Computed values

HfZrMoZn [F-43m, cubic] was studied in DFT (PBEsol), where its conventional cell volume (Z = 4) equals 285.6 Å³.
Within DFT (PBEsol), Al2InGaSe6 [P-6m2, hexagonal] is found to have a volume of the conventional unit cell of 240.6 Å³ and a number of formula units Z of 1.
Within r2SCAN meta-GGA, ScIrSb [Pnma] is found to have a cell volume V of 232.8 Å³, a number of formula units Z of 4 and a volume per atom of 19.40 Å³.
LuGaO3 [Imma, orthorhombic] was studied in DFT (PBEsol), where its volume of the conventional unit cell equals 217.3 Å³ and its number of atoms in the cell equals 20.